Within r2SCAN meta-GGA, LaAuGe in P6_3mc is found to have a conventional cell volume (Z = 2) of 143.2 Å³.

Within r2SCAN+rVV10, Rb2Sn5As6 in I-43m is found to have a unit-cell volume (52 atoms) of 1713 Å³.

YPS in P4/nmm was studied in r2SCAN+D3(BJ)-ATM, where its volume of the conventional unit cell equals 115.0 Å³, its number of atoms in the cell equals 6 and its volume per atom equals 19.17 Å³.

GaVO4 in Cmmm was studied in r2SCAN meta-GGA, where its conventional cell volume (Z = 2) equals 117.7 Å³ and its volume per atom equals 9.806 Å³.

Within PET-OMat-S+D3(BJ) (machine-learned potential), Cs2Cd3As2Se in P6/mmm is found to have a unit cell volume of 497.1 Å³, a number of formula units Z of 1 and a volume per atom of 62.14 Å³.

Ta3S2 in I4/mmm was studied in r2SCAN+rVV10, where its unit cell volume (10 atoms) equals 173.1 Å³.

Within PET-OMAD-S (machine-learned potential), MgSnAs2 in P3m1 is found to have a volume of the conventional unit cell of 110.5 Å³ and a number of formula units Z of 1.

La3B2C2N2 in C2/m was studied in MACE-MPA-0 (machine-learned potential), where its unit-cell volume equals 288.1 Å³ and its number of formula units Z equals 2.

Within MACE-MPA-0 (machine-learned potential), Ni7Ga in I4/mmm is found to have a unit-cell volume of 179.0 Å³, a number of atoms in the cell of 16 and a volume per atom of 11.19 Å³.

Within DFT (PBEsol), GaInAl2N4 in P4/mmm is found to have a cell volume V of 78.85 Å³ and a number of atoms in the cell of 8.

Within MACE-MPA-0 (machine-learned potential), Co2Al2GaSi in Imma is found to have a cell volume (Z = 4) of 333.8 Å³ and a volume per atom of 13.91 Å³.

Within WC, NaLiTlSb in R3m (remark: doubtful: it relaxed to a cell whose proportions differ from the given one's by over 8%) is found to have a conventional cell volume (hexagonal axes, Z = 3) of 325.4 Å³ and a volume per atom of 27.12 Å³.

Within HSE06+D3, Na2LaBiS4 in C2 is found to have a unit-cell volume (Z = 2) of 373.0 Å³ and a volume per atom of 23.31 Å³.

Within SevenNet-0 (machine-learned potential), HfSiC2 in P63mc is found to have a volume of the conventional unit cell of 102.5 Å³ and a number of atoms in the cell of 8.

Sr3Hf2Se7 in I4/mmm was studied in HSE06 hybrid DFT, where its unit cell volume equals 683.7 Å³, its number of formula units Z equals 2 and its volume per atom equals 28.49 Å³.

BeGeTeO6 in P42nm was studied in r2SCAN meta-GGA, where its conventional cell volume equals 168.5 Å³ and its number of formula units Z equals 2.

Within r2SCAN meta-GGA, LiZn3 in Pnma is found to have a cell volume V (16 atoms) of 223.5 Å³.

H2SnMoO6 in R-3 was studied in PET-OMAD-S (machine-learned potential), where its volume of the unit cell (hexagonal axes, 30 atoms) equals 264.7 Å³.

Within PET-MAD-S 1.6 (machine-learned potential), CdZnSSe in P-4m2 is found to have a volume of the conventional unit cell of 191.2 Å³ and a number of formula units Z of 2.

CaCo2N2 in I4/mcm was studied in r2SCAN meta-GGA, where its unit cell volume equals 274.2 Å³ and its number of formula units Z equals 4.

NaBTeO5 in C2/c was studied in r2SCAN meta-GGA, where its unit cell volume equals 325.4 Å³ and its number of atoms in the cell equals 32.

defect chalcopyrite HgGa2S4 was studied in PET-OMat-S (machine-learned potential), where its volume of the conventional unit cell equals 331.9 Å³ and its number of formula units Z equals 2.

Hf2Zr5C3N4 in R3m was studied in r2SCAN meta-GGA, where its unit cell volume (hexagonal axes, Z = 3) equals 518.7 Å³ and its volume per atom equals 12.35 Å³.

Fr2PdBr6 in Fm-3m was studied in DFT (PBEsol), where its cell volume equals 1233 Å³ and its number of atoms in the cell equals 36.